{"formula": "Li2La3CmSb2O12", "sg": "P1, no. 1", "xc": "DFT (r2SCAN)", "shortest Sb–O bond length [Å]": 1.98, "shortest Li–O bond length [Å]": 2.10, "nearest-neighbour distance d(Cm–O) [Å]": 2.34, "shortest La–O bond length [Å]": 2.40}